Computed values

According to r2SCAN+rVV10, (HCl)$_2$(Cl$_2$) (Cm, no. 8) has a distance to the convex hull of 29 meV atom⁻¹, an energy of cohesion of 2.11 eV atom⁻¹ and a mass density of 1.85 g cm⁻³.
According to r2SCAN on a learned potential's paths, Ca$_\text{i}$ diffusion in CaNi$_2$P$_2$ (calcium nickel phosphide) (I4/mmm, no. 139) (path: the easiest) has a migration barrier of 0.17 eV.
At the r2SCAN + SOC level, La$_5$GaSe$_8$ (lanthanum gallium selenide) (I-4, no. 82) shows an intrinsic electrical conductivity divided by the relaxation time at 900 K of 0.0015 ×10¹⁸ per Ω m s.
At the r2SCAN + SOC level, valence-band holes in Sr-In compound Sr$_3$In$_5$ (Cmcm, no. 63) (remark: The undoped crystal's own electrons and holes change the coefficient by 10 μV/K or more up to 10²¹ per cm³ at 300 K, up to 10²¹ at 600 K and up to 10²¹ at 900 K, and the second set's often at heavier doping and lower temperature too. Those values hang on the overlap, and on giving electrons and holes the same relaxation time. r2SCAN can close a real gap. HSE06 gives these bands no gap) shows a S at carrier concentration 1e+18 cm⁻³ and T = 300 K of 6 μV K⁻¹, a S at carrier concentration 1e+19 cm⁻³ and T = 300 K of 5 μV K⁻¹, a S at carrier concentration 1e+20 cm⁻³ and T = 300 K of 5 μV K⁻¹ and a S at carrier concentration 1e+21 cm⁻³ and T = 300 K of 3 μV K⁻¹.
According to r²SCAN, the Sc-Pd-Ag compound Sc$_4$Pd$_3$Ag (P4/mmm, no. 123) has a N_3d(E$_F$) of Sc in states/(eV·Sc atom) of 0.75, a N_4d(E$_F$) of Pd in states/(eV·Pd atom) of 0.19 and a N_4d(E$_F$) of Ag in states/(eV·Ag atom) of 0.078.
According to Boltzmann equation in r2SCAN, Ca$_3$ZnO$_4$ (calcium zinc oxide) (Cm, no. 8) has a mode-averaged phonon linewidth normalized by frequency at 300 K with the r2SCAN meta-GGA of 9.0 %.
According to r²SCAN, the V-Cr-Mn compound V$_3$Cr$_2$Mn (P4/mmm, no. 123) (remark: metallic, and in good metals electrons carry most of the heat) has a ratio of bulk to shear moduli (K/G) of 1.75, a longitudinal acoustic velocity of 5.47 km s⁻¹, a transverse wave speed c$_T$ of 3.12 km s⁻¹, an average sound velocity of 3.46 km s⁻¹, a T$_D$ of 442 K and a minimum lattice thermal conductivity of 1.2 W/m·K.
At the r2SCAN+rVV10 level, monolayer PtSe2 on As(01-12) shows a work of adhesion W$_{adh}$ for rigid separation of 0.362 J m⁻², an interfacial spacing of 3.25 Å, a contact work function of 4.59 eV and a vacuum level shift on adding the 2D layer of 0.0643 eV.